Computed values

| formula | symmetry | theory | remark | result |
|---|---|---|---|---|
| Cr1 O2 S2 V1 | Cmmm, orthorhombic | LDA | another spin order may be lower | net magnetic moment 2.92 μB per formula unit |
| sodium sulfide (Na2S) | P-62m, hexagonal | r2SCAN | - | total magnetic moment per formula unit 0.00 μB |
| Cu3 Mg1 Sc4 | Im-3m, cubic | r2SCAN | - | magnetic moment 0.00 μB per formula unit |
| Au1 Mn1 Ni1 | I4mm, tetragonal | SCAN | not the ground state | total magnetic moment 4.55 μB per formula unit |
| Ca1 Fe1 O6 Sc2 | R-3, rhombohedral | WC | another spin order may be lower | total magnetic moment per formula unit 2.0 μB |
| Pd2 Sr2 Zn15 | R-3m, rhombohedral | r2SCAN | - | net magnetic moment 0.00 μB/formula unit |
| Ba2FeNbO6 | Fm-3m | mBEEF | not the ground state | magnetic moment 5.0 μB/formula unit |
| NbMoAs2S4 | R3m | r2SCAN | the magnetic order is undecided | net moment 0.00 μB/formula unit |
| Be38 Hf1 Li4 Lu2 Pt9 | P3m1, trigonal | r2SCAN | - | magnetic moment 0.00 μB/formula unit |
| Fe3 Ga1 Zn2 | P6/mmm, hexagonal | HSE12 | not the ground state | total spin moment per formula unit 0.00 μB |
| As2 Co2 Ge4 Pt1 | P2_1/c, monoclinic | r2SCAN | the magnetic order is undecided | net moment 0.89 μB/formula unit |
| Al1 Cr3 | Pm-3n, cubic | r2SCAN | - | total magnetic moment per formula unit 0.00 Bohr magnetons |
| Fe4 Ge4 Ho3 | Immm, orthorhombic | r2SCAN | 4f moments left out | net magnetic moment 0.00 μB per formula unit |
| In2 Mn1 V1 | F-43m, cubic | HISS | another spin order may be lower | total spin moment 8.81 μB per formula unit |
| Br6 Gd1 Li1 Rb2 | Fm-3m, cubic | PBE | - | net magnetic moment 7.0 μB/formula unit |
| potassium aluminum tungstate (KAlW2O8) | P-3m1, trigonal | r2SCAN | - | total magnetic moment per formula unit 0.00 μB |
| Ba1 Ga1 Pt1 Sn2 | I4mm, tetragonal | r2SCAN | - | total spin moment 0.00 μB/formula unit |
| Co1 Fe1 Pt1 | P3m1, trigonal | PBEsol | doubtful; another spin order may be lower | total spin moment 4.61 μB/formula unit |
| Fe9Al2Pt | P-3m1 | PBEsol | another spin order may be lower | magnetic moment 19.87 μB/formula unit |
| Cl6 Fe1 Rb2 Sn1 | Immm, orthorhombic | r2SCAN+U+rVV10 | - | total spin moment 0.00 μB per formula unit |
| Ga2 Ge2 O7 | P2/m, monoclinic | r2SCAN | - | total magnetic moment 0.00 μB per formula unit |
| O4 Ti1 W1 | P-4m2, tetragonal | PBE | - | total magnetic moment 0.40 μB/formula unit |
| In3 Li3 Se4 Si1 Te4 | Pc, monoclinic | r2SCAN+rVV10 | - | magnetic moment 0.00 μB per formula unit |
| B2 Fe3 W1 | P6/mmm, hexagonal | PBE | - | net moment 0.00 μB/formula unit |
| calcium tantalum oxynitride (CaTaO2N) | Pmc2_1, orthorhombic | r2SCAN | - | net moment per formula unit 0.00 μB |
| Hf5 Mn4 Ru1 | P4/mmm, tetragonal | HSE06 | another spin order may be lower | magnetic moment 12.42 μB/formula unit |
| Al1 Na1 O5 Sr1 Ti1 | C2, monoclinic | r2SCAN | - | magnetic moment per formula unit 0.00 μB |
| MnAlO3(OH) | Pm | r2SCAN | - | net moment 0.00 μB/formula unit |
| Ag1 I2 Li1 | I4_1/amd, tetragonal | r2SCAN | - | magnetic moment per formula unit 0.00 μB |
| YScGaBr | P3m1 | r2SCAN | - | total magnetic moment 0.00 μB/formula unit |
| LaFe4B | P6/mmm | r2SCAN | - | magnetic moment 8.64 μB per formula unit |
| Fe2IrGa | F-43m | r2SCAN | - | magnetic moment 5.78 μB per formula unit |